r²SCAN+rVV10 predicts that Cs2PtC2 (10-10) covered by NiSi (001) (remark: this method failed a lab check: work of separation) has a work per unit area to separate the interface into two free surfaces of 0.60 J m-2.

r²SCAN+rVV10 gives Y2SiO5 (10-1) covered by AgScO2 (01-12) a work per unit area to separate the interface into two free surfaces of 1.11 J m-2, a d_min (film–substrate) of 2.15 Å and an interface dipole of -0.735 eV.

r²SCAN+rVV10 predicts that MgCl2 (0001) covered by YGe (001) (remark: this method failed a lab check: work of separation) has a work per unit area to separate the interface into two free surfaces of 0.215 J m-2.

r²SCAN+rVV10 gives Fm-3m NaCl(100) on R-3m CsICl2(12-32) a work per unit area to separate the interface into two free surfaces of 0.150 J m-2, a d_min (film–substrate) of 2.83 Å and an interface dipole of -0.0455 eV.